Calculated properties

PET-MAD-S 1.6+D3(BJ) (machine-learned potential) run on monoclinic GaIn₂Al₂As₅ (space group Pm, no. 6) finished: cell volume = 492.1 Å³, number of atoms in the cell = 20
PBEsol run on monoclinic PtNi₅B₆ (space group Cm, no. 8) finished: cell volume = 217.7 Å³, number of atoms in the cell = 24
r2SCAN run on tetragonal AlGaP₂ (space group I4̄2d, no. 122) finished: cell volume (16 atoms) = 326.7 Å³, volume per atom = 20.42 Å³
HSE06 run on VMoSi3Ge (space group Cm) finished: cell volume (12 atoms) = 159.4 Å³
r2SCAN+rVV10 run on tetragonal InAu₃Ba₂Sb₄ (space group P4̄m2, no. 115) finished: cell volume = 275.7 Å³, number of atoms in the cell = 10, volume per atom = 27.57 Å³
PET-MAD-S 1.6 (machine-learned potential) run on PbHg2Zn3Se6 (space group Pmm2) finished: cell volume = 328.2 Å³, number of formula units Z = 1
r2SCAN run on orthorhombic SnAg₂Te₃ (space group Cmc2₁, no. 36) finished: cell volume = 806.3 Å³, number of formula units Z = 4
PBE+D3(BJ) run on monoclinic NbScS₂Se₂ (space group Pm, no. 6) finished: cell volume = 126.8 Å³, number of atoms in the cell = 6
r2SCAN run on rhombohedral TaLaCa₂Se₆ (space group R3̄, no. 148) finished: cell volume (hexagonal axes) = 863.2 Å³, number of atoms in the cell = 30
LDA run on hexagonal SnCuZr (space group P6₃mc, no. 186) finished: cell volume (Z = 2) = 107.5 Å³
r2SCAN+U run on monoclinic Ca₄FeAl₅Si₆O₂₆H₂ (space group Pm, no. 6) finished: cell volume (44 atoms) = 457.2 Å³
PBEsol run on tetragonal Cs₂TeSeO₈ (space group I4̄m2, no. 119) finished: cell volume (Z = 2) = 499.8 Å³
r2SCAN run on orthorhombic GaAlIn₂P₃As (space group Amm2, no. 38) finished: cell volume = 376.3 Å³, number of formula units Z = 2
PBEsol run on cubic TiSi (space group Fm3̄m, no. 225) finished: cell volume = 127.9 Å³, number of atoms in the cell = 8
r2SCAN+rVV10 run on hexagonal BaZnBO₃F (space group P6̄, no. 174) finished: cell volume = 94.01 Å³, number of formula units Z = 1, volume per atom = 13.43 Å³
PBEsol run on BGe2P (space group I-42d) finished: cell volume (Z = 4) = 266.3 Å³
r2SCAN run on rhombohedral Zn₄Hg₃MgS₈ (space group R3m, no. 160) finished: cell volume (hexagonal axes) = 1067 Å³, number of formula units Z = 3
r2SCAN run on LuMg2TaN4 (space group P4122) finished: cell volume = 357.4 Å³, number of formula units Z = 4
LDA run on rhombohedral B₆P (space group R3̄m, no. 166) finished: cell volume (hexagonal axes, Z = 6) = 357.7 Å³, volume per atom = 8.516 Å³
r2SCAN+rVV10 run on LaInAs (space group P4/nmm) finished: cell volume = 169.1 Å³, number of atoms in the cell = 6
HSE06 run on KBaBi (space group Pnma) finished: cell volume (12 atoms) = 517.9 Å³
r2SCAN run on Cs2K4Pd3C6 (space group C2221) finished: cell volume (120 atoms) = 3109 Å³, volume per atom = 25.91 Å³
r2SCAN run on orthorhombic Cu₂BaSe₂ finished: cell volume (20 atoms) = 433.4 Å³
PET-OMAD-S (machine-learned potential) run on MgAl2Te4 (space group I422) finished: cell volume (14 atoms) = 400.0 Å³, volume per atom = 28.57 Å³